Computed values

Na2FeTeO6 (R3) by r2SCAN+U → crystal density 4.55 g/cm3
NaCu2S2 (sodium copper sulfide) (R-3m) by r2SCAN+rVV10 → calculated electronic band gap 0.00 eV
CsKCl2 (cesium potassium chloride) (Cmcm) by r²SCAN → electron effective mass 0.46 mₑ
lithium niobate-type FeTiO3 by r²SCAN → crystal density 4.91 g/cm3, formation energy ΔEcp relative to the most competing phases 47 meV per atom, cohesive energy (E_coh) 6.10 eV atom⁻¹ [experimental value: density = 4.9 g/cm³ (wangdaodeite (LiNbO3 type))]
Mn5O6 (manganese oxide) (C2) by r²SCAN → calculated minimum direct band gap 0.62 eV
MgNiAs (F-43m) by PBEsol → density of states within about 0.2 eV of the Fermi energy 0.525 states/eV per atom, avg. Fermi velocity vF 5.802 10⁵ m/s, VRH shear modulus G 42.54 GPa, Young's modulus E in the Hill approximation 112.1 GPa, elastic constant C11 159.4 GPa, elastic constant C12 74.34 GPa
zinc-blende CdTe (F-43m), at 1.5 GPa by PBEsol → elastic constant C44 18.82 GPa, VRH Poisson's ratio 0.374, polycrystalline longitudinal elastic wave velocity vl 3.315 km/s, transverse sound velocity vt of the polycrystalline aggregate 1.485 km/s, θD from the mean sound velocity 155.3 K [experimental value: CdTe (F-43m) at ambient pressure: C44 = 19.5 GPa, longitudinal speed of sound = 3.08 km/s; CdTe (zincblende, F-43m) at ambient pressure: Poisson's ratio = 0.41, transverse speed of sound = 1.7 km/s (300 K), Debye temperature = 160 K (calorimetric, low-temperature limit)]
RbKI2 (rubidium potassium iodide) (Fm-3m) by r2SCAN+rVV10 → crystal density 3.93 g/cm3, formation energy ΔEcp relative to the most competing phases 25 meV per atom, cohesive energy (E_coh) 2.84 eV atom⁻¹
cotunnite-type CaCl2 (Pnma) by r2SCAN+rVV10 → E_form -2.78 eV atom⁻¹ [experimental value: CaCl2 (Pnnm): formation enthalpy = -795 kJ/mol, or -2.747 eV/atom (298.15 K)]
NaSnBr3 (sodium tin bromide) (R3c) by r2SCAN+rVV10 → E_form -1.19 eV atom⁻¹
SrPt2Ge2 (strontium platinum germanide) (P4/nmm) by r2SCAN+rVV10 → fraction of incident solar radiation absorbed by a flat surface 35 %, second-highest principal plasma energy divided by the highest 1, mean absorption cross section per unit volume of a small sphere in water at wavelengths from 400 to 700 nm 29.9 μm² per μm³
W2CSi (P-6m2) by PBEsol (remark: without LO-TO splitting) → highest-frequency Γ mode without LO–TO splitting 622 cm-1
Ba2BiTaO6 (C2/m) by r²SCAN → net magnetic moment μ 0.00 μB/atom
Sc3RhO6 (scandium rhodium oxide) (R-3), gap: HSE06, wavelength: 589, thickness: 500 by PBE with spin-orbit coupling, by independent particles and with the shift to HSE06's gap, at 589 nm → refractive index at 589 nm including spin-orbit coupling (for photon energies below the direct gap) 2.24, SOC-included birefringence at 589 nm (if the photon energy is less than the direct gap) 0.012
PuSc2B2 (plutonium scandium boride) (P-6m2) by PBE → E_form -0.46 eV atom⁻¹
Li4BN5 (P4/mmm) by the learned potential PET-MAD, at its own relaxed structure and not DFT's → MLIP-relaxed volume 12.32 Å^3/atom, MLIP formation energy (MLIP-relaxed structures) -0.635 eV atom⁻¹, formation energy with respect to competing phases, with relaxations and energies from the same ML interatomic potential 43 meV per atom
elpasolite K2NaScF6 (Fm-3m) by r²SCAN → crystal density 2.88 g/cm3, formation energy ΔEcp relative to the most competing phases -27 meV per atom, cohesive energy (E_coh) 4.79 eV atom⁻¹
AgCuSn2 intermetallic (P-3m1) by PBE → volume per atom 21.6 Å^3/atom
Ba2YFeO6 (Fm-3m), neutral O vacancy by r²SCAN → vacancy-induced change in total magnetic moment 1.3 μB
LaAuGe (lanthanum gold germanide) (P63mc), biaxially strained by -0.75% in the (0001) plane by PBE → strain energy 1.449 meV per atom, mean biaxial stress (tension positive) -1.194 GPa
WGeC2 (P-4m2) by MACE-MPA-0 (machine-learned potential) → volume per atom 12.4 Å^3/atom
PbLa2S4 (lead lanthanum sulfide) (Pnma) by HSE06 with spin-orbit coupling → calculated electronic band gap 2.67 eV
vacancy-ordered double perovskite Cs2TeCl6 by PBEsol → minimum optical phonon frequency ω_min at the Γ point (imaginary modes negative) 42.81 cm-1
NaCl (sodium chloride) by LAK → polycrystalline longitudinal elastic wave velocity vl 5.293 km/s, θD from the mean sound velocity 370.5 K [experimental value: longitudinal speed of sound = 4.5 km/s (halite, isotropic polycrystalline average), Debye temperature = 308 K (mostly from low-temperature calorimetry)]